At the r2SCAN level, LaYPt₂Ga₂ (P3̄m1, No. 164) shows a hull distance of 25 meV atom⁻¹, an atomization energy per atom of 5.32 eV atom⁻¹, a N(E_F) of 0.68 per eV per atom, an unrenormalised electronic heat capacity coefficient of 9.66 mJ/(mol K²), a mass per unit volume of 9.87 g/cm3 and a formation energy E_f calculated with spin–orbit coupling (SOC) of -1.129 eV atom⁻¹. At the r2SCAN level, Y₆SbAs₂S₃ (C2/m, No. 12) shows a hull distance of 31 meV atom⁻¹, an atomization energy per atom of 5.45 eV atom⁻¹, a N(E_F) of 0.33 per eV per atom, an unrenormalised electronic heat capacity coefficient of 9.4 mJ/(mol K²), a mass per unit volume of 5.25 g/cm3 and a formation energy E_f calculated with spin–orbit coupling (SOC) of -1.964 eV atom⁻¹. According to r2SCAN, Y₂Ru₅Al₉ (I4/mmm, No. 139) has a hull distance of 4 meV atom⁻¹, an atomization energy per atom of 5.23 eV atom⁻¹, a N(E_F) of 0.16 per eV per atom, an unrenormalised electronic heat capacity coefficient of 6.1 mJ/(mol K²) and a mass per unit volume of 6.11 g/cm3. At the r²SCAN+rVV10 level, BaSr₃Pt (Pmn2₁, No. 31) shows a hull distance of 5 meV atom⁻¹, an atomization energy per atom of 3.27 eV atom⁻¹, a N(E_F) of 0.57 per eV per atom, an unrenormalised electronic heat capacity coefficient of 6.75 mJ/(mol K²), a mass per unit volume of 4.27 g/cm3 and a formation energy E_f calculated with spin–orbit coupling (SOC) of -0.405 eV atom⁻¹. According to r2SCAN, Ca₂RhTiO₆ (P2₁/c, No. 14) has a hull distance of 22 meV atom⁻¹, an atomization energy per atom of 5.79 eV atom⁻¹, a N(E_F) of 0.40 per eV per atom, an unrenormalised electronic heat capacity coefficient of 9.4 mJ/(mol K²) and a mass per unit volume of 4.85 g/cm3. At the r2SCAN level, LaZrNi2 (P4/mmm) shows a hull distance of 84 meV atom⁻¹, an atomization energy per atom of 5.01 eV atom⁻¹, a N(E_F) of 0.88 per eV per atom, an unrenormalised electronic heat capacity coefficient of 8.32 mJ/(mol K²) and a mass per unit volume of 7.59 g/cm3. According to r2SCAN, Sc₂ZnB₆ (Pbam, No. 55) has a hull distance of 30 meV atom⁻¹, an atomization energy per atom of 5.76 eV atom⁻¹, a N(E_F) of 0.19 per eV per atom, an unrenormalised electronic heat capacity coefficient of 3.96 mJ/(mol K²) and a mass per unit volume of 4.23 g/cm3. At the r2SCAN level, Cu₆ScO₈ (Fm3̄m, No. 225) shows a hull distance of 18 meV atom⁻¹, an atomization energy per atom of 4.58 eV atom⁻¹, a N(E_F) of 0.10 per eV per atom, an unrenormalised electronic heat capacity coefficient of 3.6 mJ/(mol K²) and a mass per unit volume of 4.90 g/cm3. In experiments on MnSi (P213), the Sommerfeld coefficient is 36.4 mJ/(mol K²) (heat capacity) and the density is 5.9 g/cm³ (288 K). According to r2SCAN, manganese monosilicide (MnSi) (P2₁/c, No. 14) has a hull distance of 92 meV atom⁻¹, an atomization energy per atom of 4.19 eV atom⁻¹, a N(E_F) of 0.46 per eV per atom, an unrenormalised electronic heat capacity coefficient of 2.16 mJ/(mol K²) and a mass per unit volume of 5.88 g/cm3. According to r2SCAN, Sc₃Ir₂Ga₄ (C2/m, No. 12) has a hull distance of 33 meV atom⁻¹, an atomization energy per atom of 5.05 eV atom⁻¹, a N(E_F) of 0.43 per eV per atom, an unrenormalised electronic heat capacity coefficient of 9.18 mJ/(mol K²), a mass per unit volume of 8.65 g/cm3 and a formation energy E_f calculated with spin–orbit coupling (SOC) of -0.863 eV atom⁻¹. At the r2SCAN level, Zr3Pt2 (P4/mbm) shows a hull distance of 55 meV atom⁻¹, an atomization energy per atom of 6.61 eV atom⁻¹, a N(E_F) of 0.97 per eV per atom, an unrenormalised electronic heat capacity coefficient of 11.40 mJ/(mol K²), a mass per unit volume of 11.07 g/cm3 and a formation energy E_f calculated with spin–orbit coupling (SOC) of -0.921 eV atom⁻¹. At the r2SCAN level, TaV₂Mn₃ (P4/mmm, No. 123) shows a hull distance of 40 meV atom⁻¹, an atomization energy per atom of 4.65 eV atom⁻¹, a N(E_F) of 0.42 per eV per atom, an unrenormalised electronic heat capacity coefficient of 5.88 mJ/(mol K²), a mass per unit volume of 8.88 g/cm3 and a formation energy E_f calculated with spin–orbit coupling (SOC) of -0.155 eV atom⁻¹. At the r2SCAN level, LaAg5 (P6/mmm) shows a hull distance of 83 meV atom⁻¹, an atomization energy per atom of 3.16 eV atom⁻¹, a N(E_F) of 0.45 per eV per atom, an unrenormalised electronic heat capacity coefficient of 6.30 mJ/(mol K²) and a mass per unit volume of 8.70 g/cm3. According to r2SCAN, Ir₇Si (Fm3̄m, No. 225) has a hull distance of 109 meV atom⁻¹, an atomization energy per atom of 6.92 eV atom⁻¹, a N(E_F) of 0.54 per eV per atom, an unrenormalised electronic heat capacity coefficient of 10.24 mJ/(mol K²), a mass per unit volume of 20.38 g/cm3 and a formation energy E_f calculated with spin–orbit coupling (SOC) of -0.106 eV atom⁻¹. At the r2SCAN level, Ta₆Ru₅Pt (Immm, No. 71) shows a hull distance of 92 meV atom⁻¹, an atomization energy per atom of 7.46 eV atom⁻¹, a N(E_F) of 0.82 per eV per atom, an unrenormalised electronic heat capacity coefficient of 23.0 mJ/(mol K²), a mass per unit volume of 15.61 g/cm3 and a formation energy E_f calculated with spin–orbit coupling (SOC) of -0.388 eV atom⁻¹. According to r2SCAN, Li₂Rh (P6/mmm, No. 191) has a hull distance of 25 meV atom⁻¹, an atomization energy per atom of 3.00 eV atom⁻¹, a N(E_F) of 0.28 per eV per atom, an unrenormalised electronic heat capacity coefficient of 2.01 mJ/(mol K²) and a mass per unit volume of 4.88 g/cm3. At the r2SCAN level, Zr12Al3Sb (Pmmm) shows a hull distance of 70 meV atom⁻¹, an atomization energy per atom of 5.41 eV atom⁻¹, a N(E_F) of 0.95 per eV per atom, an unrenormalised electronic heat capacity coefficient of 35.8 mJ/(mol K²), a mass per unit volume of 6.26 g/cm3 and a formation energy E_f calculated with spin–orbit coupling (SOC) of -0.312 eV atom⁻¹. At the r2SCAN level, Sr₂Pd₄AuGa₃ (P4̄m2, No. 115) shows a hull distance of 99 meV atom⁻¹, an atomization energy per atom of 3.90 eV atom⁻¹, a N(E_F) of 0.46 per eV per atom, an unrenormalised electronic heat capacity coefficient of 10.9 mJ/(mol K²), a mass per unit volume of 8.25 g/cm3 and a formation energy E_f calculated with spin–orbit coupling (SOC) of -0.701 eV atom⁻¹. At the r2SCAN level, CrNiRuAl (F4̄3m, No. 216) shows a hull distance of 51 meV atom⁻¹, an atomization energy per atom of 4.85 eV atom⁻¹, a N(E_F) of 0.46 per eV per atom, an unrenormalised electronic heat capacity coefficient of 4.28 mJ/(mol K²) and a mass per unit volume of 7.87 g/cm3. According to r2SCAN, Sr5AgZn4 (P4/mmm) has a hull distance of 44 meV atom⁻¹, an atomization energy per atom of 1.95 eV atom⁻¹, a N(E_F) of 0.71 per eV per atom, an unrenormalised electronic heat capacity coefficient of 16.8 mJ/(mol K²) and a mass per unit volume of 4.56 g/cm3. According to r2SCAN, HfZrTiNi₂Pd₂As₄ (Pm, No. 6) has a hull distance of 25 meV atom⁻¹, an atomization energy per atom of 4.97 eV atom⁻¹, a N(E_F) of 0.15 per eV per atom, an unrenormalised electronic heat capacity coefficient of 3.8 mJ/(mol K²), a mass per unit volume of 8.60 g/cm3 and a formation energy E_f calculated with spin–orbit coupling (SOC) of -0.816 eV atom⁻¹. According to r2SCAN, Y₃S₄ (Cmmm, No. 65) has a hull distance of 10 meV atom⁻¹, an atomization energy per atom of 5.83 eV atom⁻¹, a N(E_F) of 0.23 per eV per atom, an unrenormalised electronic heat capacity coefficient of 3.85 mJ/(mol K²) and a mass per unit volume of 3.90 g/cm3. According to r2SCAN, YCuZnAl₂ (I4mm, No. 107) has a hull distance of 0.0 meV atom⁻¹, an atomization energy per atom of 3.82 eV atom⁻¹, a N(E_F) of 0.34 per eV per atom, an unrenormalised electronic heat capacity coefficient of 3.95 mJ/(mol K²) and a mass per unit volume of 5.13 g/cm3. According to r2SCAN, Sc₂Fe₅C₄ (Fmmm, No. 69) has a hull distance of 192 meV atom⁻¹, an atomization energy per atom of 5.67 eV atom⁻¹, a N(E_F) of 0.69 per eV per atom, an unrenormalised electronic heat capacity coefficient of 17.8 mJ/(mol K²) and a mass per unit volume of 6.16 g/cm3. According to r²SCAN+rVV10, HfNTe (Pmmn, No. 59) has a hull distance of 90 meV atom⁻¹, an atomization energy per atom of 5.98 eV atom⁻¹, a N(E_F) of 0.28 per eV per atom, an unrenormalised electronic heat capacity coefficient of 1.95 mJ/(mol K²), a mass per unit volume of 7.57 g/cm3 and a formation energy E_f calculated with spin–orbit coupling (SOC) of -1.320 eV atom⁻¹. At the r2SCAN level, Ta₃PdAu (I4mm, No. 107) shows a hull distance of 0.0 meV atom⁻¹, an atomization energy per atom of 6.53 eV atom⁻¹, a N(E_F) of 0.54 per eV per atom, an unrenormalised electronic heat capacity coefficient of 6.40 mJ/(mol K²), a mass per unit volume of 16.42 g/cm3 and a formation energy E_f calculated with spin–orbit coupling (SOC) of -0.267 eV atom⁻¹. At the r2SCAN level, DyPtIn (P-62m) (remark: 4f levels left out) shows a hull distance of 0.0 meV atom⁻¹, a N(E_F) of 0.80 per eV per atom, an unrenormalised electronic heat capacity coefficient of 5.67 mJ/(mol K²), a mass per unit volume of 12.17 g/cm3 and a formation energy E_f calculated with spin–orbit coupling (SOC) of -1.133 eV atom⁻¹. At the r²SCAN+rVV10 level, BaPaAs₂ (R3̄m, No. 166) shows a hull distance of 1 meV atom⁻¹, an atomization energy per atom of 5.13 eV atom⁻¹, a N(E_F) of 0.66 per eV per atom, an unrenormalised electronic heat capacity coefficient of 6.24 mJ/(mol K²), a mass per unit volume of 7.16 g/cm3 and a formation energy E_f calculated with spin–orbit coupling (SOC) of -1.343 eV atom⁻¹. At the r²SCAN+rVV10 level, Sc₂BiSb (P6₃/mmc, No. 194) shows a hull distance of 0.0 meV atom⁻¹, an atomization energy per atom of 4.44 eV atom⁻¹, a N(E_F) of 0.19 per eV per atom, an unrenormalised electronic heat capacity coefficient of 1.76 mJ/(mol K²), a mass per unit volume of 6.67 g/cm3 and a formation energy E_f calculated with spin–orbit coupling (SOC) of -0.993 eV atom⁻¹. According to r2SCAN, V₂Co₃Zn (P4/mmm, No. 123) has a hull distance of 30 meV atom⁻¹, an atomization energy per atom of 4.29 eV atom⁻¹, a N(E_F) of 0.46 per eV per atom, an unrenormalised electronic heat capacity coefficient of 6.48 mJ/(mol K²) and a mass per unit volume of 8.05 g/cm3. At the r2SCAN level, V₂MoCr₂ (R3̄m, No. 166) shows a hull distance of 103 meV atom⁻¹, an atomization energy per atom of 4.35 eV atom⁻¹, a N(E_F) of 0.57 per eV per atom, an unrenormalised electronic heat capacity coefficient of 6.75 mJ/(mol K²) and a mass per unit volume of 7.75 g/cm3. At the r2SCAN level, HfTiSi (P4/nmm, No. 129) shows a hull distance of 15 meV atom⁻¹, an atomization energy per atom of 6.02 eV atom⁻¹, a N(E_F) of 0.45 per eV per atom, an unrenormalised electronic heat capacity coefficient of 3.21 mJ/(mol K²), a mass per unit volume of 8.19 g/cm3 and a formation energy E_f calculated with spin–orbit coupling (SOC) of -0.783 eV atom⁻¹.